Compound; Symmetry; Case; Functional; Result
LaY3Sb2Se2; Pm, No. 6; (100)-plane biaxial strain: -1.5%; DFT-r2SCAN; "average DOS within approximately ±0.2 eV of the Fermi level 0.397 states/eV per atom; total energy per atom referenced to zero strain 4.092 meV/atom; direction-averaged in-plane stress σ_ip (positive for tension) -1.571 GPa"
Ti6InGa; P-6m2, No. 187; -; HISS; average DOS within approximately ±0.2 eV of the Fermi level 0.317 states/eV per atom